Calculations on K2SrF4 (Pbam, orthorhombic) with HSE yield a calculated smallest valence-to-conduction band separation at the same k-point of 8.11 eV and a calculated fundamental gap including spin–orbit effects of 8.09 eV.

Calculations on the (100) face of MgAl2GeN4 (I-42m, tetragonal) (film 6.8 angstroms in thickness) with HSE yield a calculated electronic band gap of 0.56 eV.

Calculations on Gd6NiTe2 (P-62m, hexagonal) with r²SCAN yield an average volume per atom of 27.5 Å^3/atom.

With r²SCAN, we obtain for MnPt6Ga (P4/mmm, tetragonal) a reflectance dip wavelength of 520 nm and a reflectance at the dip of 57 %.

Calculations on C6H6BiCl4N3 (P-1, triclinic) with r2SCAN+rVV10 yield a V_zz at the Bi nucleus of 18.9 ×10²¹ V/m², an EFG asymmetry (Bi) of 0.72, an absolute value of eQV_zz/h at the bismuth nucleus of 193 MHz and a maximum bismuth nuclear quadrupole resonance (NQR) frequency of 30.7 MHz.

Calculations on IrICl2 (P-1, triclinic) with r2SCAN+rVV10 yield a distance to the convex hull of 12 meV atom⁻¹, a cohesive energy E_c of 3.49 eV per atom, a crystal density of 6.23 g/cm^3 and a heat of formation with spin-orbit effects included of -0.564 eV per atom.

With r2SCAN+rVV10 with HSE06 band edges, we obtain for MgGeP2(001) [I-42d] deposited on OsSb2(010) [Pnnm] a valence-band edge of MgGeP2 above that of OsSb2 of -0.0886 eV and a conduction-band edge of MgGeP2 above that of OsSb2 of 1.11 eV.

Calculations on Ca3Pd8Zn (R3m) with r²SCAN yield a V_zz at the Zn nucleus of -1.92 ×10²¹ V/m², an EFG asymmetry (Zn) of 0.00, an absolute value of eQV_zz/h at the zinc nucleus of 5.67 MHz and a maximum zinc nuclear quadrupole resonance (NQR) frequency of 1.70 MHz.